Computed values

Task: estimate the r2SCAN meta-GGA result for Au2MnGa (No. 139).
Answer: D_calc 13.07 g/cm³, ΔE vs. competing phases 60 meV per atom, cohesive energy 3.45 eV/atom and total DOS at the Fermi energy 0.25 per eV per atom

Q: What does an optimally tuned hybrid with spin-orbit coupling give for Li3CuS2 (No. 72)?
A: The calculated energy gap is 3.99 eV.